- rhombohedral Ti (titanium) in R-3m: DFT (r2SCAN) cell volume V (hexagonal axes) 156.3 Å³, number of atoms in the cell 9, volume per atom 17.37 Å³